Na3RhCl6 (sodium hexachlororhodate) (space group P-31c, trigonal) by r2SCAN -> low-frequency dielectric constant 5.3
Ima2 Ca2Al2O5(010) on P41212 SiO2(001) by r²SCAN+rVV10 with HSE06 band edges -> valence band offset of the film with respect to the substrate 2.24 eV, conduction band offset of the film with respect to the substrate -0.0260 eV
HfU3Cs2O12 (space group R-3m, rhombohedral) by r2SCAN -> per-atom electron population of the occupied Hf(5d) states 1.6, mean energy of the filled hafnium 5d states measured from the valence band edge -3.18 eV, per-atom electron population of the occupied O(2p) states 4.6, mean energy of the filled oxygen 2p states measured from the valence band edge -2.09 eV
Hf5Si4 (space group P41212) by r²SCAN, harmonic -> phonon cutoff frequency from r2SCAN 414 1/cm, r2SCAN frequency of the softest cell-doubling mode (imaginary shown as negative) 36 1/cm, upper-to-lower edge frequency ratio of the lowest phonon band gap (r2SCAN, 1 if no gap) 1.38, volumetric lattice heat capacity C_V/V at 298 K from r2SCAN harmonic phonons 2.109 MJ/(m³·K)
ordered NaCuBr0.5Cl0.5I (space group P3m1, trigonal), (1+1) SL by PBEsol -> heat of formation -0.93 eV per atom
VPtSbS6 (space group P-1, triclinic) by HSE06+D3 -> cell volume per atom 19.2 Å^3/atom
Hf3B3C (space group Cmcm) by r2SCAN -> crystallographic density D_x 11.89 g/cm³, formation energy with respect to competing phases 37 meV/atom, E_coh 7.48 eV per atom, DOS at the Fermi level 0.25 per eV per atom
Al2GaAg4 (space group P3m1, trigonal) by r2SCAN (remark: metallic, and in good metals electrons carry most of the heat) -> bulk modulus divided by modulus of rigidity 3.23, longitudinal wave velocity 4.21 km s⁻¹, transverse wave speed c_T 1.97 km s⁻¹, average elastic wave velocity v_m 2.22 km s⁻¹, Debye temperature (Θ_D) 259 K, theoretical minimum κ_L 0.69 W/m-K
arsenopyrite iron sulfarsenide by HSE06 -> computed minimum direct band gap 1.67 eV, computed band-gap energy (incl. SOC) 1.30 eV [lab value: band gap = 0.78 eV]
Al2Cu2La (space group I4/mmm, tetragonal) by r2SCAN -> cell volume per atom 18.6 Å^3/atom
RhSr4Br5 (space group C2/m, monoclinic) by r²SCAN+rVV10 shifted to the HSE06 gap -> refractive index at 589 nm for light polarized along b 1.74, n(589 nm) at 41° from the a axis 2.73, refractive index at 589 nm at 23° to the c axis 2.94
HfNd2Rb2S6 (space group C2/m, monoclinic) by r²SCAN+rVV10 (remark: 4f levels left out) -> energy above the convex hull 28 meV/atom, crystallographic density D_x 4.27 g/cm³, ΔH_f (incl. SOC) -2.026 eV per atom
hexagonal antiperovskite Ba3SbN by r²SCAN with spin–orbit coupling (remark: The undoped crystal's own electrons and holes change the coefficient by 10 μV/K or more up to 10¹⁸ per cm³ at 900 K, and the second set's often at heavier doping and lower temperature too. Those values hang on the gap, and on giving electrons and holes the same relaxation time. r2SCAN usually makes a gap too narrow. HSE06 gives these bands a gap of 1.30 eV) -> Seebeck coefficient α at 600 K without doping 66 uV/K, Seebeck coefficient α at 900 K without doping -11 uV/K
BaPd (space group Cmcm) by r2SCAN -> √⟨u²⟩ per Cartesian component for Ba at 0 K 0.044 Å, √⟨u²⟩ per Cartesian component for Pd at 0 K 0.050 Å
Ir5Cr (space group P-62m, hexagonal) by r2SCAN -> heat of formation -0.09 eV per atom
Rb3TiF7 (space group P4/mbm) by r2SCAN -> wavenumber of the most intense Raman band 611 1/cm, area percentage of the strongest Raman peak 47, scattering efficiency of the strongest Raman-active phonon 40 ×10⁻⁹ per cm per sr, combined scattering efficiency of all Raman-active modes 84 ×10⁻⁹ per cm per sr, average electronic contribution to the dielectric constant 2.19
Sc2Se3 (space group Fddd), Zn on Sc's site, site 16g at 0.12 0.12 0.04, in the growth that favours it most by r²SCAN with HSE06 band edges -> formation energy E_f of the defect with charge +1 for a Fermi level at the top of the valence band 1.69 eV, formation energy E_f of the defect with charge 0 for a Fermi level at the top of the valence band 1.55 eV, formation energy E_f of the defect with charge -1 for a Fermi level at the top of the valence band 1.57 eV
CdOI2 (space group R3m) by r²SCAN+rVV10 -> cell volume per atom 26.6 Å^3/atom
ScFeZn4 (space group F-43m) by r2SCAN -> plasma frequency ω_p 2.18 eV, RMS Fermi velocity 2.57 ×10⁵ m/s, ρ·λ 29.1 ×10⁻¹⁶ Ω m²
Ga5PdLa3O14 (space group P321, trigonal), electrons as charge carriers by r²SCAN with spin–orbit coupling (remark: The electrons are so heavy that they may hop rather than move in bands, which the calculation assumes) -> maximum power factor divided by relaxation time at 300 K 9.6 ×10¹⁰ W/(m K² s), maximum power factor divided by relaxation time at 600 K 11 ×10¹⁰ W/(m K² s), maximum power factor divided by relaxation time at 900 K 11 ×10¹⁰ W/(m K² s)
Ca3NiSi3 (space group C2/m) by r2SCAN -> spectral reflectance R(λ) at 450 nm 43 %, spectral reflectance R(λ) at 550 nm 43 %, spectral reflectance R(λ) at 633 nm 42 %, spectral reflectance R(λ) at 650 nm 41 %
K2TiF6 (space group P-3m1), holes by HSE06 with spin–orbit coupling (remark: The holes are so heavy that they may hop rather than move in bands, which the calculation assumes) -> absolute Seebeck coefficient S(T = 600 K) at doping level N = 1e+18 cm⁻³ 920 uV/K, absolute Seebeck coefficient S(T = 600 K) at doping level N = 1e+19 cm⁻³ 722 uV/K, absolute Seebeck coefficient S(T = 600 K) at doping level N = 1e+20 cm⁻³ 523 uV/K, absolute Seebeck coefficient S(T = 600 K) at doping level N = 1e+21 cm⁻³ 325 uV/K
AlInMgTe4 (space group I-4, tetragonal), Sc substitutional on Mg (Sc_Mg) by r²SCAN+rVV10 with HSE06 band edges -> number of unpaired electrons per defect of charge +1 0.00, number of unpaired electrons per defect of charge 0 1, number of unpaired electrons per defect of charge -1 0.00
1T-PtTe2(0001) grown on ReO3-type scandium fluoride (110) by r²SCAN+rVV10 -> shortest film–substrate distance 3.10 Å, potential step due to the interface dipole -0.485 eV
SnPt2Si2 (space group P6_3/mmc, hexagonal), Ga substitutional on Sn (Ga_Sn), 1 out of 8 by HSE06 -> DOS near E_F (about ±0.4 eV) 0.248 states/eV per atom
3C-carborundum, migration of the Ge interstitial, net charge +4 by r2SCAN (remark: this method missed its lab check) -> migration barrier in all three dimensions 4.03 eV
Rh6CoMo5 (space group Immm, orthorhombic) by r²SCAN with spin–orbit coupling -> Co orbital moment for magnetization along the a axis 0.081 μ_B
Ga4PtLa (space group Cmcm, orthorhombic) by r2SCAN -> spectral reflectance R(λ) at 450 nm 59 %, spectral reflectance R(λ) at 550 nm 62 %, spectral reflectance R(λ) at 633 nm 64 %, spectral reflectance R(λ) at 650 nm 64 %
(210)-oriented tetragonal barium titanium oxide surface, half a plane of BaO termination above TiO2, from the bulk band edges by r2SCAN -> surface electron affinity (EA) 2.95 eV [lab value: BaTiO3 (P4mm): surface electron affinity = 3.82 eV]
Hg3H2As2O8 (space group C2/c) by r²SCAN+rVV10 -> bulk modulus divided by modulus of rigidity 2.55, longitudinal wave velocity 3.26 km s⁻¹, transverse wave speed c_T 1.66 km s⁻¹, average elastic wave velocity v_m 1.86 km s⁻¹, Debye temperature (Θ_D) 233 K, theoretical minimum κ_L 0.65 W/m-K
Nb2NiRuSn2 (space group I-42d) by r²SCAN with spin–orbit coupling (remark: The undoped crystal's own electrons and holes change the coefficient by 10 μV/K or more up to 10¹⁹ per cm³ at 600 K and up to 10²⁰ at 900 K, and the second set's often at heavier doping and lower temperature too. Those values, of which some even have their sign reversed, hang on the gap, and on giving electrons and holes the same relaxation time. HSE06 gives these bands a gap of 0.58 eV) -> Seebeck coefficient α at 300 K without doping 87 uV/K, Seebeck coefficient α at 600 K without doping 2 uV/K, Seebeck coefficient α at 900 K without doping -49 uV/K
Hf2ZrCu4Si4 (space group Immm) by r2SCAN -> Im ε_inter at ħω = 3 eV 18, Im ε_inter at ħω = 5 eV 12